Task: estimate the PBEsol result for the yttrium nickel oxide YNi₂O₆ (space group P-31m).
Answer: average DOS within approximately ±0.2 eV of the Fermi level 0.799 states/eV per atom, spin polarisation near the Fermi level -23.88 % and maximum local spin moment 0.076 μB